Computed values

- Zr2V3Ru (space group R-3m): r2SCAN modulus of the vanadium nuclear quadrupole coupling e²Qq/h 1.79 MHz, max. NQR freq. (V) 0.383 MHz, V_zz(Ru) 5.64 ×10²¹ V/m², η_Q(Ru) 0.03, modulus of the ruthenium nuclear quadrupole coupling e²Qq/h 62.8 MHz, max. NQR freq. (Ru) 18.8 MHz
- Cu2CdSnTeSe3 (space group Cm): r²SCAN+rVV10 (remark: without LO-TO splitting) top zone-centre optical mode 225 cm⁻¹
- Hf4O (space group Cmce): r2SCAN elastic shear modulus 84 GPa, tensile modulus 212 GPa
- Rh(111)/La2O3(0001) interface: r²SCAN+rVV10 (remark: this method failed a lab check: a work of adhesion's change between two substrates) separation work 1.36 J/m^2, work of adhesion (capped at twice the metal surface energy) 1.36 J/m^2, contact angle 119 °